Simulation summary

Within r2SCAN, Sr2AgAu3Ge4 in P-4m2 is found to have a C11 of 111 GPa, a C12 of 46.5 GPa, a C13 of 69.4 GPa, a C33 of 118 GPa, a C44 of 22.2 GPa and a C66 of 24.5 GPa.

Experiment gives Sb2O5 (C2/c) a density of 6.7 g/cm³ and a cohesive energy of 4.2 eV per atom. Within r2SCAN, Sb₂O₅ in C2/c, #15 is found to have a calculated density of 6.65 g cm⁻³, a formation energy ΔEcp relative to the most competing phases of -127 meV per atom and an E_coh per atom of 4.17 eV per atom.

A (100)-oriented film of BaInP (slab thickness of about 8 Å, surface indexed in the ordered cell) was studied in HSE06, where its WF equals 3.29 eV.

A boron-site vacancy (V_{B}) in Pb₄O(BO₃)(PO₄) in P2₁/c, #14 was studied in DD-RSH-CAM, where its trap level Et − Ev (+1/-3) equals 2.15 eV and its trap depth Ec − Et (+1/-3) equals 2.66 eV.

A sheet of Zr2TiSnTe8 in P2/m (1 layer) was studied in TM, where its density of electronic states g(E) within roughly 0.2 eV on either side of the Fermi level equals 0.272 states/eV per atom.

Nb3SBr7 in P3m1 was studied in r2SCAN and r2SCAN+rVV10, where its largest linear electro-optic coefficient equals 25.1 pm/V, its maximum n³r equals 273 pm/V and its maximum electro-optic figure of merit n³r/ε (ε along the field) equals 52.8 pm/V.

Within r2SCAN, SrZn₁₁ in I4₁/amd, #141 is found to have a Bader volume averaged over Sr sites of 18.3 Å^3 and a Bader volume averaged over Zn sites of 15.7 Å^3.

Pd₅AuSb in P4/mmm, #123 was studied in r2SCAN, where its Fermi-level DOS including spin-orbit effects equals 0.44 per eV per atom.